First-principles data

Formula  Symmetry  Functional  Result
ZrCa2Na3O6  C2/m  r²SCAN  magnetisation 0.073 T; spin polarisation at Fermi level -100 %
CaEu2AsCl3  P4/mmm  r²SCAN+rVV10  magnetisation 0.81 T; spin polarisation at Fermi level 100 %
CsMoS2O8  P-3  r²SCAN+U  magnetisation 0.18 T
Zn3PdSc6  P21/m  r²SCAN  magnetisation 0.060 T; spin polarisation at Fermi level 9 %